First-principles data

Task: estimate the r²SCAN result for PdRhSr₂H₆ [I4/mmm, #139].
Answer: unit cell volume 221.6 Å³ and number of atoms in the cell 20

Q: What does vdW-DF2 give for YBS₃ [C2/m, #12]?
A: The conventional cell volume (Z = 4) is 394.5 Å³.

Q: What does mBEEF give for OsTaLiSi [F4̄3m, #216]?
A: The conventional cell volume (16 atoms) is 213.8 Å³.

Q: What does OFR2 give for SnCd₃SeTe₃ [P4/mmm, #123]?
A: The cell volume is 216.3 Å³ and the number of atoms in the cell is 8.

Q: What does PBEsol give for InAl3 [Cmmm]?
A: The cell volume V is 149.6 Å³, the number of formula units Z is 2 and the volume per atom is 18.69 Å³.

Task: estimate the SevenNet-0 (machine-learned potential) result for VAlGaInAs₄ [Pm, #6].
Answer: unit-cell volume 199.8 Å³, number of atoms in the cell 8 and volume per atom 24.97 Å³

Q: What does MACE-MPA-0 (machine-learned potential) give for hcp copper [P6₃/mmc, #194]?
A: The conventional cell volume is 24.09 Å³, the number of atoms in the cell is 2 and the volume per atom is 12.04 Å³.

Q: What does r²SCAN give for NbBa₂Li₃N₄ [C2/c, #15]?
A: The cell volume V (40 atoms) is 614.7 Å³.

Q: What does r²SCAN give for Zn₂Zr₄O [P1̄, #2]?
A: The volume of the unit cell is 122.8 Å³, the number of formula units Z is 1 and the volume per atom is 17.54 Å³.

Task: estimate the PBEsol result for VMo₃Hf₂C₆ [P3m1, #156].
Answer: unit-cell volume 126.4 Å³, number of formula units Z 1 and volume per atom 10.53 Å³

Task: estimate the r²SCAN+U result for WFeHg₂O₆ [Imm2, #44].
Answer: unit cell volume 554.0 Å³ and number of formula units Z 4

Q: What does r²SCAN give for wurtzite BeTe [P63mc]?
A: The unit cell volume (Z = 2) is 90.81 Å³ and the volume per atom is 22.70 Å³.

Q: What does r²SCAN give for SrBaICl₃ [R3m, #160]?
A: The unit cell volume (hexagonal axes, 18 atoms) is 638.7 Å³ and the volume per atom is 35.48 Å³.

Q: What does GFN1-xTB (tight binding) give for hexagonal close-packed ruthenium?
A: The unit cell volume (2 atoms) is 28.12 Å³ and the volume per atom is 14.06 Å³.

Task: estimate the r²SCAN result for Na2ZnH4 [P-421c].
Answer: unit cell volume 207.5 Å³ and number of atoms in the cell 14

Q: What does MACE-MPA-0 (machine-learned potential) give for Mg2CdZn3O6 [P3m1]?
A: The volume of the conventional unit cell (Z = 1) is 126.4 Å³ and the volume per atom is 10.54 Å³.